- Ba2CuIr3O12 in No. 2: r2SCAN+U energy above the hull (EAH) 29 meV per atom, electronic density of states at the Fermi level N(EF) 0.31 per eV per atom, band-structure Sommerfeld coefficient γ_band 13.1 mJ/(mol K²), D_calc 7.89 g/cm^3, energy of formation including the spin-orbit interaction -1.426 eV per atom
- TiNb3O6 in No. 148: r2SCAN+U phonon entropy at 50 K 5 J/(mol K), phonon entropy at 100 K 30 J/(mol K), phonon entropy at 200 K 101 J/(mol K), phonon entropy at 298 K 169 J/(mol K), phonon entropy at 600 K 319 J/(mol K), phonon entropy at 1000 K 440 J/(mol K)
- Sc3Ir2In in No. 123: r2SCAN energy above the hull (EAH) 0.0 meV per atom, cohesive energy Ec 5.73 eV per atom, electronic density of states at the Fermi level N(EF) 0.33 per eV per atom, band-structure Sommerfeld coefficient γ_band 4.74 mJ/(mol K²), D_calc 9.39 g/cm^3, energy of formation including the spin-orbit interaction -0.929 eV per atom
- TaFe2Ni in No. 123: r2SCAN energy above the hull (EAH) 122 meV per atom, cohesive energy Ec 5.52 eV per atom, electronic density of states at the Fermi level N(EF) 0.47 per eV per atom, band-structure Sommerfeld coefficient γ_band 4.48 mJ/(mol K²), D_calc 11.72 g/cm^3, energy of formation including the spin-orbit interaction -0.039 eV per atom